Task: estimate the r2SCAN meta-GGA result for hexagonal SrHg3 (space group P6_3/mmc, No. 194).
Answer: D(E_F) 0.51 per eV per atom

Q: What does HSE06+BSE give for monoclinic C3H9ClSi (space group P2_1/m, No. 11) (+3.6% shear strain between [001] and [010])?
A: The binding energy of the first direct exciton is 1.544 eV, the lowest bright exciton energy is 6.093 eV and the BSE refractive index at 589 nm is 1.668.

Task: estimate the r2SCAN meta-GGA result for P replacing Se (site 4 of 4) in a sheet of Zr3TaSe8 (12.5% P).
Answer: N(E) within ~0.4 eV of E_F 0.148 states/eV per atom

Q: What does r2SCAN meta-GGA give for cubic Ti6Au2ON (space group Fm-3m, No. 225)?
A: The absorption cross section per unit volume of a small sphere in water from 400 to 700 nm is 16 μm²/μm³ and the absorption cross section per unit volume of a small sphere in water from 700 to 1350 nm is 4.7 μm²/μm³.

Task: estimate the r2SCAN shifted to the HSE06 gap result for SrGe7N10 (space group Pc).
Answer: threshold energy for direct absorption of 1 per micrometer 4.00 eV, calculated E_onset − E_g 0.30 eV, threshold energy for direct absorption of 10 per micrometer 5.05 eV, α_dir(589 nm) 0.00 per μm and ideal solar cell efficiency for a 0.5 μm thick absorber with direct absorption only 0.1 %

Task: estimate the r2SCAN+rVV10 result for orthorhombic ordered Mg0.5Zn0.5Te (space group Pna2_1, No. 33).
Answer: rigidity modulus 17.1 GPa, E 45.6 GPa, lateral contraction ratio ν 0.33, crystal density 4.66 g/cm3, modulus of hydrostatic compression 44.6 GPa and universal anisotropy 0.21

Q: What does r2SCAN meta-GGA give for monoclinic Ca4Cu2Au5 (space group P2/m, No. 10)?
A: The (ρλ)_max (worst transport axis) is 21.3 ×10⁻¹⁶ Ω m².

As measured, unstrained Fe3Ga (Fm-3m) has an ordered moment of 2.18 μB (for Fe, 298 K, site D).
Q: What does r2SCAN meta-GGA give for D019 Fe3Ga (-1% uniaxial strain along [0001])?
A: The N(E) within ~0.2 eV of E_F is 0.511 states/eV per atom, the spin polarization near E_F is -31.50 % and the largest atomic spin magnetic moment is 2.494 Bohr magnetons.